Simulation summary

- Na3Cd2OsO6 (C2/m): r2SCAN Curie-Weiss temperature θCW -267 K
- GdYH2Br4 (P-6m2, no. 187): r²SCAN+rVV10 Curie-Weiss temperature θCW -18 K
- Mn2F7 (C2/c, no. 15): r²SCAN+U+rVV10 Curie-Weiss temperature θCW 536 K
- Tl4Mg3MnF12 (Im-3m, no. 229): r²SCAN+U Curie-Weiss temperature θCW -0.46 K
- Cu3(SeO3)2I2 (C2/m, no. 12): r²SCAN+U+rVV10 Curie-Weiss temperature θCW -356 K
- CsTlCoBr4 (P21/m): r²SCAN+U+rVV10 Curie-Weiss temperature θCW -9.7 K